r2SCAN+rVV10 run on CdZn4Te4Se in Imm2, self-trapped electron (remark: no self-trapped carrier was found) finished: self-trapping energy E_ST = 0.00 eV
r2SCAN+rVV10 run on orthorhombic Cd4Te3S in Pmm2, no. 25, small electron polaron (remark: no self-trapped carrier was found) finished: self-trapping energy E_ST = 0.00 eV
r2SCAN run on BaAgSeF in P4/nmm, self-trapped electron (remark: no self-trapped carrier was found) finished: self-trapping energy E_ST = 0.00 eV
r2SCAN run on orthorhombic KBi2CuS4 in Cmc21, no. 36, small electron polaron (remark: no self-trapped carrier was found) finished: self-trapping energy E_ST = 0.00 eV
r2SCAN run on cubic Zn4B6O13 in I-43m, no. 217, self-trapped hole polaron finished: self-trapping energy E_ST = 0.63 eV, level position above the VBM = 1.78 eV, structural distortion energy ΔE_dist = 1.15 eV, barrier height for site-to-site hopping = 0.14 eV
r2SCAN+rVV10 run on triclinic PbC12N4H10Br2 in P-1, no. 2, self-trapped hole polaron finished: self-trapping energy E_ST = 0.34 eV, level position above the VBM = 1.25 eV, structural distortion energy ΔE_dist = 0.91 eV, barrier height for site-to-site hopping = 0.30 eV
r2SCAN run on BiCuOSe in P4/nmm, self-trapped electron (remark: no self-trapped carrier was found) finished: self-trapping energy E_ST = 0.00 eV
r2SCAN+rVV10 run on orthorhombic bismuth thiophosphate in Ibca, no. 73, self-trapped hole polaron finished: self-trapping energy E_ST = 0.22 eV, level position above the VBM = 1.02 eV, structural distortion energy ΔE_dist = 0.80 eV
r2SCAN+rVV10 run on rhombohedral bismuth selenide in R-3m, no. 166, self-trapped hole polaron (remark: no self-trapped carrier was found) finished: self-trapping energy E_ST = 0.00 eV
r2SCAN run on monoclinic Zn2Si2As3P in C2, no. 5, small electron polaron (remark: no self-trapped carrier was found) finished: self-trapping energy E_ST = 0.00 eV
r2SCAN run on tetragonal platinum(II) sulfide in P42/m, no. 84, small electron polaron (remark: no self-trapped carrier was found) finished: self-trapping energy E_ST = 0.00 eV
r2SCAN run on orthorhombic Ba3CaSi2 in Ibam, no. 72, self-trapped hole polaron (remark: no self-trapped carrier was found) finished: self-trapping energy E_ST = 0.00 eV
r2SCAN run on AgCu2PSe4 in I-42m, self-trapped hole (remark: no self-trapped carrier was found) finished: self-trapping energy E_ST = 0.00 eV
r2SCAN run on monoclinic Zn2MoO4(TeO3) in P21, no. 4, self-trapped hole polaron finished: self-trapping energy E_ST = 0.62 eV, level position above the VBM = 1.59 eV, structural distortion energy ΔE_dist = 0.97 eV, barrier height for site-to-site hopping = 0.24 eV
r2SCAN run on orthorhombic ZnAlON in Pmc21, no. 26, small electron polaron (remark: no self-trapped carrier was found) finished: self-trapping energy E_ST = 0.00 eV
r2SCAN run on monoclinic aluminum selenide in Cc, no. 9, self-trapped hole polaron finished: self-trapping energy E_ST = 0.08 eV, level position above the VBM = 0.50 eV, structural distortion energy ΔE_dist = 0.42 eV
r2SCAN run on Sn5W8O22 in P63/m, self-trapped electron (remark: the carrier may be free) finished: self-trapping energy E_ST = 0.20 eV
r2SCAN run on rhombohedral Y2ScInS6 in R3, no. 146, small electron polaron (remark: no self-trapped carrier was found) finished: self-trapping energy E_ST = 0.00 eV
r2SCAN+rVV10 run on C22H8F8 in P-1, self-trapped hole finished: self-trapping energy E_ST = 0.18 eV, level position above the VBM = 0.38 eV, structural distortion energy ΔE_dist = 0.20 eV
r2SCAN run on monoclinic Pb4O(BO3)(PO4) in P21/c, no. 14, self-trapped hole polaron finished: self-trapping energy E_ST = 0.51 eV, level position above the VBM = 1.50 eV, structural distortion energy ΔE_dist = 0.99 eV, barrier height for site-to-site hopping = 0.21 eV